Calculated properties

| crystal | space group | theory | electronic specific heat coefficient [mJ/(mol K²)] |
|---|---|---|---|
| tantalum niobium vanadium nitride Ta2Nb3VN6 | P-6m2 | PBEsol+DMFT | 9.52 |